* sodium [Im3̄m, cubic]: rVV10 (remark: from a calculation that gave no moduli) elastic stiffness coefficient c44 6.2 GPa, elastic stiffness coefficient c66 6.2 GPa [experiment: C44 4.34 GPa (bcc, single crystal, 299 K)]
* Na2ZnGeTe4 [I-4]: PET-OMat-S (machine-learned potential) elastic stiffness coefficient c44 10.88 GPa, Voigt-Reuss-Hill Poisson ratio ν_VRH 0.350, longitudinal sound velocity vl (polycrystalline) 2.651 km/s, polycrystalline transverse sound velocity 1.274 km/s, θD^el 130.4 K
* CaMgAg2Al2 [P-3m1]: SevenNet-0 (machine-learned potential) (remark: doubtful: it relaxed to a cell whose proportions differ from the given one's by over 8%) elastic stiffness coefficient c44 14.12 GPa, Voigt-Reuss-Hill Poisson ratio ν_VRH 0.349, longitudinal sound velocity vl (polycrystalline) 3.976 km/s, polycrystalline transverse sound velocity 1.916 km/s, θD^el 234.0 K
* Hg₄SSe₃ [P3m1, trigonal]: Stillinger-Weber (force field) elastic stiffness coefficient c44 18.03 GPa, Voigt-Reuss-Hill Poisson ratio ν_VRH 0.339, longitudinal sound velocity vl (polycrystalline) 3.177 km/s, polycrystalline transverse sound velocity 1.568 km/s, θD^el 174.0 K
* MoPt₈ [I4/mmm, tetragonal]: GFN1-xTB (tight binding) elastic stiffness coefficient c44 21.24 GPa, Voigt-Reuss-Hill Poisson ratio ν_VRH 0.454, longitudinal sound velocity vl (polycrystalline) 3.331 km/s, polycrystalline transverse sound velocity 0.966 km/s, θD^el 126.0 K
* Ca5Bi2O2 [P4/mmm]: SevenNet-0 (machine-learned potential) elastic stiffness coefficient c44 24.68 GPa, Voigt-Reuss-Hill Poisson ratio ν_VRH 0.293, longitudinal sound velocity vl (polycrystalline) 4.061 km/s, polycrystalline transverse sound velocity 2.198 km/s, θD^el 250.3 K
* CsOsF6 [R-3m]: GGA-PBEsol elastic stiffness coefficient c44 3.09 GPa, maximum local spin moment 1.587 Bohr magnetons, Voigt-Reuss-Hill Poisson ratio ν_VRH 0.313, longitudinal sound velocity vl (polycrystalline) 2.064 km/s, polycrystalline transverse sound velocity 1.077 km/s, θD^el 135.0 K
* GaB₃N₃P [P3m1, trigonal]: PET-OMAD-S (machine-learned potential) elastic stiffness coefficient c44 145.3 GPa, Voigt-Reuss-Hill Poisson ratio ν_VRH 0.237, empirically predicted hardness HV 22.36 GPa, longitudinal sound velocity vl (polycrystalline) 10.09 km/s, polycrystalline transverse sound velocity 5.925 km/s, θD^el 953.7 K
* Zr₅Ni₃ [P4/mmm, tetragonal]: SevenNet-0 (machine-learned potential) elastic stiffness coefficient c44 17.66 GPa, Voigt-Reuss-Hill Poisson ratio ν_VRH 0.427, longitudinal sound velocity vl (polycrystalline) 4.371 km/s, polycrystalline transverse sound velocity 1.563 km/s, θD^el 200.8 K
* CdTiTa [P4/nmm]: MACE-MPA-0 (machine-learned potential) elastic stiffness coefficient c44 54.34 GPa, Voigt-Reuss-Hill Poisson ratio ν_VRH 0.360, longitudinal sound velocity vl (polycrystalline) 3.613 km/s, polycrystalline transverse sound velocity 1.691 km/s, θD^el 212.7 K
* Cd₃Hg₃Se₅Te [P3m1, trigonal]: PET-OMat-S (machine-learned potential) elastic stiffness coefficient c44 12.06 GPa, Voigt-Reuss-Hill Poisson ratio ν_VRH 0.344, longitudinal sound velocity vl (polycrystalline) 3.035 km/s, polycrystalline transverse sound velocity 1.480 km/s, θD^el 157.0 K
* Sc₃PtAu₂ [P4/mmm, tetragonal]: HSE elastic stiffness coefficient c44 54.59 GPa, Voigt-Reuss-Hill Poisson ratio ν_VRH 0.304, longitudinal sound velocity vl (polycrystalline) 4.308 km/s, polycrystalline transverse sound velocity 2.284 km/s, θD^el 285.3 K